Simulation summary

Task: estimate the r2SCAN+rVV10 result for Sc2OsZn in P4/mmm.
Answer: conventional cell volume 69.48 Å³ and number of atoms in the cell 4

Q: What does r2SCAN+D3(BJ) give for BrI$_2$NbO in C2/m, monoclinic?
A: The unit cell volume (20 atoms) is 588.0 Å³.

Task: estimate the PET-OMAD-S (machine-learned potential) result for AlGaSSe$_2$ in Cc, monoclinic.
Answer: volume of the unit cell (20 atoms) 469.6 Å³ and volume per atom 23.48 Å³

Task: estimate the r2SCAN+U result for Mg3WO6 in R-3.
Answer: volume of the unit cell (hexagonal axes, 60 atoms) 654.6 Å³

Q: What does DFT-PBEsol give for ZnSO4 in F-43m?
A: The cell volume (Z = 4) is 474.5 Å³ and the volume per atom is 19.77 Å³.

Q: What does DFT-PBEsol give for AgCs$_4$LiO$_8$V$_2$ in Cm, monoclinic?
A: The unit cell volume (Z = 2) is 618.1 Å³ and the volume per atom is 19.32 Å³.

Task: estimate the DFT-r2SCAN result for intermetallic AuIn$_2$ in Cmce, orthorhombic.
Answer: unit cell volume (Z = 8) 547.7 Å³

Task: estimate the optPBE-vdW result for intermetallic Ru$_3$CoNi$_2$ in Pmmm, orthorhombic.
Answer: cell volume V 74.73 Å³, number of atoms in the cell 6 and volume per atom 12.45 Å³

Task: estimate the DFT-r2SCAN result for MgTi2Mo in P4/mmm.
Answer: unit cell volume (Z = 1) 70.92 Å³

Task: estimate the DFT-r2SCAN result for CaNi4Sn in F-43m.
Answer: volume of the unit cell 339.6 Å³ and number of atoms in the cell 24

Q: What does HSE06+D3 give for V3As2Se3 in P1?
A: The cell volume V (Z = 2) is 307.5 Å³.

Q: What does DFT-PBEsol give for strontium cobalt ruthenium germanide (SrCoRuGe$_2$) in I$\bar{4}$m2, tetragonal?
A: The unit cell volume is 178.6 Å³ and the number of atoms in the cell is 10.

Q: What does DFT-PBE give for rammelsbergite (nickel diarsenide)?
A: The volume of the conventional unit cell (6 atoms) is 100.2 Å³.

Task: estimate the r2SCAN+rVV10 result for B$_2$BrCl$_5$ in Pm, monoclinic.
Answer: volume of the unit cell 206.6 Å³ and number of formula units Z 1

Q: What does DFT-PBEsol give for AgAs$_2$CuS$_2$ in Pmc2$_1$, orthorhombic?
A: The unit cell volume is 248.7 Å³ and the number of formula units Z is 2.

Task: estimate the DFT-r2SCAN result for lutetium indium nitride (LuInN$_2$) in P4/mmm, tetragonal.
Answer: unit cell volume 52.63 Å³, number of formula units Z 1 and volume per atom 13.16 Å³